Simulation summary

At the r²SCAN level, Ra2EuTeO6 (Fm-3m) shows a net spin moment of 0.70 Bohr magnetons per atom.

At the r²SCAN level, NbAu (P4/mmm) shows a D(E) averaged from about 0.2 eV below to about 0.2 eV above EF of 0.739 states/eV per atom and an average Fermi velocity of 5.770 10⁵ m/s.

At the r²SCAN level, Sr₂Au₄Al₃Sn (P4̄m2) shows a PDOS(EF) of strontium 4d orbitals per eV per atom of Sr of 0.43, a PDOS(EF) of gold 5d orbitals per eV per atom of Au of 0.083, a PDOS(EF) of aluminum 3p orbitals per eV per atom of Al of 0.48, a PDOS(EF) of tin 5s orbitals per eV per atom of Sn of 0.044 and a PDOS(EF) of tin 5p orbitals per eV per atom of Sn of 0.25.

According to r2SCAN and r2SCAN+rVV10, SrAu2SnSe4 (I222) has a na of 2.978, a nb of 2.469 and a refractive index for polarisation parallel to the c-axis of 2.770.